Compound	System	Method	Remark	Lowest stable charge [e]
monoclinic HfO$_2$	N$_{O}$-Sn$_{Hf}$ pair	DFT-HSE06	some electrons of N_O–Sn_Hf(-3) may be the host's own; shallow levels aren't counted	-3